a-In0.8Sn0.2O1.6 was studied in r2SCAN+rVV10 (remark: a learned potential made the glass), where its dens. equals 6.80 g/cm3.

Within r²SCAN, monoclinic NiAl (space group #12) is found to have a 46 component of the elastic stiffness tensor in Voigt notation of 0.8 GPa.

Within r2SCAN+U, NiCo2F6 (space group P42/mnm) is found to have an E above hull of 0.0 meV atom⁻¹ and a mass per unit volume of 4.66 g/cm3.

Within LDA, CdI2-type HfSe2 is found to have a cell volume per atom of 23.3 Å^3/atom.